Simulation summary

When LaSb (P4/mmm) is calculated with HSE06 (remark: doubtful: it includes the strain energy of another functional's geometry), the energy relative to the Pm-3m phase is -40.57 meV/atom.